{"formula": "PtPdNi₂Si₂", "sg": "P4mm", "xc": "hybrid DFT (HSE06)", "lowest zone-center optical phonon frequency (negative if imaginary) [cm⁻¹]": 110.9}
{"formula": "InAu₂Bi", "sg": "Pmmn", "xc": "SevenNet-0 (machine-learned potential)", "remark": "doubtful: it relaxed to a cell whose proportions differ from the given one's by over 8%", "lowest zone-center optical phonon frequency (negative if imaginary) [cm⁻¹]": 15.20}
{"formula": "GaSiO₃", "sg": "P3̄1m", "xc": "SevenNet-0 (machine-learned potential)", "lowest zone-center optical phonon frequency (negative if imaginary) [cm⁻¹]": 108.5}
{"formula": "Mg₃ZnSe₃Te", "sg": "Pm", "xc": "PET-OMat-S (machine-learned potential)", "lowest zone-center optical phonon frequency (negative if imaginary) [cm⁻¹]": 46.18}
{"formula": "GaAl₂N₃", "sg": "P6₃mc", "case": "-0.5% biaxial strain in the (0001) plane", "xc": "DFT (r2SCAN)", "lowest zone-center optical phonon frequency (negative if imaginary) [cm⁻¹]": 81.28, "direction-averaged lattice contribution to the thermal conductivity at room temperature [W/(m·K)]": 169.9, "κ_ph(300 K) perpendicular to the c axis [W/(m·K)]": 204.0, "lattice contribution to the c-axis thermal conductivity at room temperature [W/(m·K)]": 101.6, "isotropic average of the lattice thermal conductivity tensor at room temperature in the absence of isotopic disorder [W/(m·K)]": 178.9}
{"formula": "Cd2SnGeP4", "sg": "I-4", "xc": "PET-MAD-S 1.6 (machine-learned potential)", "lowest zone-center optical phonon frequency (negative if imaginary) [cm⁻¹]": 62.30}
{"formula": "ZrHf2SSe5", "sg": "P3m1", "case": "-1.5% uniaxial strain along [11-20]", "xc": "r²SCAN+rVV10", "lowest zone-center optical phonon frequency (negative if imaginary) [cm⁻¹]": 18.00}
{"formula": "HfZrTiN3", "sg": "P-3m1", "xc": "DFT-PBEsol", "lowest zone-center optical phonon frequency (negative if imaginary) [cm⁻¹]": 77.87, "phonon contribution to the basal-plane electrical resistivity at room temperature [micro-ohm cm]": 18.03, "phonon-limited resistivity along the c axis at room temperature [micro-ohm cm]": 19.45, "electron-phonon coupling constant λ": 0.693, "mean free path of electrons at room temperature [nm]": 4.706}
{"formula": "SrTaNO₂", "sg": "P4mm", "xc": "DFT-PBEsol", "lowest zone-center optical phonon frequency (negative if imaginary) [cm⁻¹]": 102.9}
{"formula": "Sr₂CdSb₂", "sg": "Cmc2₁", "xc": "DFT-PBEsol", "lowest zone-center optical phonon frequency (negative if imaginary) [cm⁻¹]": 50.93, "direction-averaged lattice contribution to the thermal conductivity at room temperature [W/(m·K)]": 1.194, "isotropic average of the lattice thermal conductivity tensor at room temperature in the absence of isotopic disorder [W/(m·K)]": 1.196}
{"formula": "Ca2Co3Au", "sg": "R-3m", "case": "+2% biaxial strain in the (10-10) plane, other dimensions held", "xc": "DFT-PBEsol", "lowest zone-center optical phonon frequency (negative if imaginary) [cm⁻¹]": 98.81}
{"formula": "Mg₃BN₃", "sg": "P4/mmm", "xc": "vdW-DF3-opt1", "lowest zone-center optical phonon frequency (negative if imaginary) [cm⁻¹]": 140.9}
{"formula": "Ga₅P₄Sb", "sg": "I4̄m2", "xc": "hybrid DFT (HSE06)", "lowest zone-center optical phonon frequency (negative if imaginary) [cm⁻¹]": 58.58}
{"formula": "L12 TiCo3", "sg": "Pm-3m", "case": "-2.4% biaxial strain in the (110) plane", "xc": "DFT (r2SCAN)", "remark": "doubtful", "lowest zone-center optical phonon frequency (negative if imaginary) [cm⁻¹]": 184.7}
{"formula": "In4AlN5", "sg": "Imm2", "xc": "SevenNet-l3i5 (machine-learned potential)", "lowest zone-center optical phonon frequency (negative if imaginary) [cm⁻¹]": 77.29}
{"formula": "TaGe2", "sg": "P6222", "case": "+2.25% shear strain between [0001] and [1-100]", "xc": "DFT (r2SCAN)", "lowest zone-center optical phonon frequency (negative if imaginary) [cm⁻¹]": 73.72}
{"formula": "CaRuN", "sg": "P4₂/mmc", "xc": "hybrid DFT (HSE06)", "lowest zone-center optical phonon frequency (negative if imaginary) [cm⁻¹]": 110.4}
{"formula": "MgZn₄SeTe₄", "sg": "Imm2", "case": "-2.4% uniaxial strain along [001]", "xc": "DFT (r2SCAN)", "lowest zone-center optical phonon frequency (negative if imaginary) [cm⁻¹]": 39.31, "relative permittivity ε_r (electronic contribution, averaged over directions)": 6.958, "orientationally averaged refractive index in the long-wavelength limit": 2.638}
{"formula": "FeMnNi", "sg": "I4mm", "xc": "MACE-MPA-0 (machine-learned potential)", "lowest zone-center optical phonon frequency (negative if imaginary) [cm⁻¹]": 121.7}
{"formula": "Pt₄Ag₃Sn", "sg": "I4/mmm", "xc": "MACE-MPA-0 (machine-learned potential)", "lowest zone-center optical phonon frequency (negative if imaginary) [cm⁻¹]": 58.93}
{"formula": "BiNbO₄", "sg": "C2/c", "case": "+2% biaxial strain in the (001) plane, other dimensions held", "xc": "DFT (r2SCAN)", "lowest zone-center optical phonon frequency (negative if imaginary) [cm⁻¹]": 39.80}
{"formula": "Ta₃Tl", "sg": "P4/mmm", "case": "at 1.5 GPa", "xc": "PET-OMat-S (machine-learned potential)", "lowest zone-center optical phonon frequency (negative if imaginary) [cm⁻¹]": 107.8}
{"formula": "Ir₆SiGe", "sg": "I4̄2m", "case": "+2.25% uniaxial strain along [001], other dimensions held", "xc": "DFT (r2SCAN)", "lowest zone-center optical phonon frequency (negative if imaginary) [cm⁻¹]": 52.11}
{"formula": "TiSi3TaC5", "sg": "P3m1", "xc": "MACE-MPA-0 (machine-learned potential)", "lowest zone-center optical phonon frequency (negative if imaginary) [cm⁻¹]": 69.86}
{"formula": "orthorhombic LaGaO₃", "sg": "Pnma", "case": "+4.5% shear strain between [001] and [010]", "xc": "PET-MAD-S 1.6 (machine-learned potential)", "lowest zone-center optical phonon frequency (negative if imaginary) [cm⁻¹]": 55.43}
{"formula": "Lu₂CS", "sg": "P6₃/mmc", "xc": "PET-MAD-S 1.6 (machine-learned potential)", "lowest zone-center optical phonon frequency (negative if imaginary) [cm⁻¹]": 58.68}
{"formula": "Ta₃Fe₂Au", "sg": "P4/mmm", "xc": "PET-OMat-S (machine-learned potential)", "lowest zone-center optical phonon frequency (negative if imaginary) [cm⁻¹]": 63.87}
{"formula": "Ti₂Ni₂GeSi", "sg": "R3m", "case": "on the lattice of Ti2Pt2GeSi", "xc": "SevenNet-l3i5 (machine-learned potential)", "lowest zone-center optical phonon frequency (negative if imaginary) [cm⁻¹]": 59.82}
{"formula": "Ti₃S₂Se₄", "sg": "P3m1", "case": "+1% biaxial strain in the (0001) plane, other dimensions held", "xc": "r²SCAN+D3(BJ)", "lowest zone-center optical phonon frequency (negative if imaginary) [cm⁻¹]": 25.21}
{"formula": "Mg₂Cd₂SeTe₃", "sg": "Amm2", "xc": "DFT-PBEsol", "lowest zone-center optical phonon frequency (negative if imaginary) [cm⁻¹]": 28.51}
{"formula": "V₃Fe₄Ga", "sg": "Pmmm", "xc": "rVV10", "lowest zone-center optical phonon frequency (negative if imaginary) [cm⁻¹]": 118.3}
{"formula": "BiRhI6", "sg": "C2", "case": "-1.5% uniaxial strain along [100]", "xc": "SevenNet-l3i5+D3(BJ) (machine-learned potential)", "lowest zone-center optical phonon frequency (negative if imaginary) [cm⁻¹]": 29.95}